Simulation summary

DFT-PBE run on B2 RuAl (Pm-3m) finished: unit cell volume = 27.20 Å³, number of formula units Z = 1
PET-MAD-S 1.6 (machine-learned potential) run on CdZnO2 (P3m1) finished: unit cell volume = 55.57 Å³, number of formula units Z = 1
DFT-PBEsol run on tantalum monophosphide (I41md) finished: unit cell volume (8 atoms) = 123.8 Å³
DFT-r2SCAN run on YRhB (P-6m2) finished: unit cell volume (Z = 1) = 48.99 Å³
DFT (LDA) run on HfTi2N2 (Immm) finished: unit cell volume = 118.4 Å³, number of formula units Z = 2
rVV10 run on CsTcF6 (Fm-3m) finished: unit cell volume = 912.9 Å³, number of atoms in the cell = 32
Tersoff (force field) run on alpha-cristobalite silicon(IV) oxide (P41212) finished: unit cell volume (12 atoms) = 183.7 Å³, volume per atom = 15.30 Å³
DFT-PBEsol run on MnRuIrGe (F-43m) finished: unit cell volume (16 atoms) = 214.1 Å³
r2SCAN+rVV10 run on CsAuO (Cmcm) finished: unit cell volume = 303.7 Å³, number of formula units Z = 4
vdW-DF3-opt2 run on GaPO4 (I-4) finished: unit cell volume = 172.3 Å³, number of atoms in the cell = 12
DFT-r2SCAN run on MgPdAg (Cm) finished: unit cell volume = 195.5 Å³, number of formula units Z = 4
DFT (LDA) run on L12 TiIr3 finished: unit cell volume (4 atoms) = 55.27 Å³
DFT-PBEsol run on IrPd3Si4 (P4mm) finished: unit cell volume (Z = 1) = 111.9 Å³
DFT-PBE run on CoNiCu (I4mm) finished: unit cell volume (6 atoms) = 67.48 Å³
r2SCAN-L run on trizirconium tetranitride (C2/m) finished: unit cell volume = 190.4 Å³, number of atoms in the cell = 14, volume per atom = 13.60 Å³
rMS-RPBEl run on Sr3RuFe2O9 (P4/mmm) (remark: doubtful) finished: unit cell volume = 179.8 Å³, number of atoms in the cell = 15
DFT-PBE run on Au4Al5Ga3 (P-43m) finished: unit cell volume = 225.6 Å³, number of formula units Z = 1, volume per atom = 18.80 Å³
r2SCAN+rVV10 run on CdTe3 (Cc) finished: unit cell volume (Z = 4) = 517.1 Å³, volume per atom = 32.32 Å³
r2SCAN+U run on FrFeSn2O6 (P-1) finished: unit cell volume = 374.4 Å³, number of formula units Z = 2, volume per atom = 18.72 Å³
HSE12s run on Cu3Ni (R-3m) finished: unit cell volume (hexagonal axes) = 139.9 Å³, number of formula units Z = 3
r2SCAN+rVV10 run on defect stannite zinc indium selenide (I-42m) finished: unit cell volume = 376.7 Å³, number of formula units Z = 2
vdW-DF3-opt1 run on YPtP (P-6m2) finished: unit cell volume (3 atoms) = 56.06 Å³
DFT-r2SCAN run on AgInGeSe4 (Pnma) finished: unit cell volume = 716.5 Å³, number of formula units Z = 4
DFT-PBEsol run on RbCsS (F-43m) finished: unit cell volume (12 atoms) = 484.0 Å³, volume per atom = 40.34 Å³
PBE+D3(BJ) run on stannic fluoride (I4/mmm) finished: unit cell volume (10 atoms) = 138.6 Å³
DFT-PBEsol run on Nb7Sn (I4/mmm) finished: unit cell volume (16 atoms) = 287.6 Å³
DFT-r2SCAN run on Ti2FeCo (Fm-3m) finished: unit cell volume = 211.8 Å³, number of formula units Z = 4
r2SCAN+rVV10 run on Ca3MgSi2 (P21/m) finished: unit cell volume (Z = 2) = 299.6 Å³
DFT-r2SCAN run on Y2ScIn2 (Immm) finished: unit cell volume (Z = 2) = 276.1 Å³, volume per atom = 27.61 Å³
DFT-PBE run on A15 V3Si (Pm-3n) finished: unit cell volume (Z = 2) = 104.6 Å³
r2SCAN+rVV10 run on SrTe3 (P-421m) finished: unit cell volume (Z = 2) = 261.8 Å³, volume per atom = 32.73 Å³
DFT-r2SCAN run on NaCaPaO4 (Imma) finished: unit cell volume = 465.1 Å³, number of atoms in the cell = 28, volume per atom = 16.61 Å³